Simulation summary

r²SCAN+rVV10 predicts that NiAuBi3 intermetallic in No. 11 has a conventional cell volume (Z = 2) of 244.0 Å³ and a volume per atom of 24.40 Å³.
Stillinger-Weber (force field) predicts that Hg3S2Se2Zn in No. 25 has a unit cell volume of 201.5 Å³ and a number of formula units Z of 1.
r²SCAN+rVV10 predicts that C12H14Cl6N2Pu in P-1 has a volume of the conventional unit cell (70 atoms) of 900.2 Å³.
rigid-ion Morse (force field) gives magnesium calcium oxide (MgCaO2) in No. 166 a unit cell volume (hexagonal axes) of 138.5 Å³ and a number of atoms in the cell of 12.
r²SCAN gives hafnium titanium tantalum germanide (HfTi3Ta4Ge4) in No. 107 a unit cell volume (24 atoms) of 416.6 Å³.
rev-vdW-DF2 predicts that PdTe2 in Pa-3 has a conventional cell volume of 293.6 Å³ and a number of atoms in the cell of 12.
LDA gives strontium tantalum oxide (Sr6TaO8) in No. 225 a cell volume (Z = 4) of 980.6 Å³.
PET-MAD-S 1.6 (machine-learned potential) predicts that barium strontium magnesium telluride (BaSrMgTe3) in No. 63 has a unit cell volume of 888.4 Å³, a number of atoms in the cell of 24 and a volume per atom of 37.02 Å³.